Calculated properties

| Crystal | Space group | Case | Theory | Remark | Result |
|---|---|---|---|---|---|
| orthorhombic ordered Sc0.25Al0.75N | Amm2 | - | Boltzmann equation in r2SCAN | - | off-diagonal share of the lattice thermal conductivity at 300 K from r2SCAN Boltzmann transport 0.00 %; κ_L,max/κ_L,min at 300 K (r2SCAN, BTE) 1.67; minimum principal component of κ_ph(300 K) from the BTE at the r²SCAN level 70.18 W/(m K); ⟨Γ/ω⟩ (phonon BTE, r2SCAN, 300 K) 0.30 %; κ_l,avg (300 K, phonon BTE, r2SCAN) 86.50 W/(m K); average lattice thermal conductivity at 300 K for a grain size of 20 nm (r2SCAN) 19.4 W/(m K) |
| trigonal ordered Mg0.5Cd0.5S | P3m1 | - | r2SCAN | - | mean longitudinal optical phonon energy 43 meV |
| monoclinic CuNiLa3 | C2/m | - | r2SCAN | - | density of states at the Fermi energy 0.95 per eV per atom |
| tetragonal Hg2SiS4(100) surface | I-42m | 8.7 Å film | r2SCAN | - | surface EA 4.29 eV |
| tetragonal Pt4CrY2Ge3 | P-4m2 | - | r2SCAN | metallic, and in good metals electrons carry most of the heat | Pugh's ratio B/G 6.42; speed of sound (longitudinal) 3.91 km/s; S-wave velocity V_S 1.41 km/s; average acoustic velocity 1.60 km/s; Debye temperature 180 K; theoretical minimum κ_L 0.54 W/(m K) |
| orthorhombic Sn4PtSr | Cmcm | - | r2SCAN | - | Sr-4d N(E_F) per eV per Sr atom 0.27; Pt-5d N(E_F) per eV per Pt atom 0.24; Sn-5s N(E_F) per eV per Sn atom 0.087; Sn-5p N(E_F) per eV per Sn atom 0.39 |
| Na2Sb2TeSe3 | P1 | - | PET-OMat-S+D3(BJ) (machine-learned potential) | - | heat of formation -0.60 eV per atom |
| Pbcn AlTaO4(010) on P213 RuSi(110) | - | - | r2SCAN+rVV10 | - | interfacial work of separation 1.20 J/m²; shortest interatomic distance across the interface 1.77 angstrom; interface dipole -1.91 eV |